Q: What does r²SCAN+U give for rhombohedral Sr3CoInO6 (space group R-3c) (600 K)?
A: The 3rd-order/2nd-order force ratio in percent for thermal displacements with classical statistics is 20, the Γ_4ph as a percentage of Γ_total for heat-carrying phonons is 7 and the percentage contribution of tunneling to thermal conductivity is 15.

Q: What does r²SCAN give for half-Heusler HfCoSb (space group F-43m) (300 K)?
A: The 3rd-order/2nd-order force ratio in percent for thermal displacements with classical statistics is 11, the Γ_4ph as a percentage of Γ_total for heat-carrying phonons is 3 and the percentage contribution of tunneling to thermal conductivity is 0.00.